Computed values

| compound | space group | functional | ΔEf [eV/atom] |
|---|---|---|---|
| PaOSeI | R3m | r2SCAN+rVV10 | -2.25 |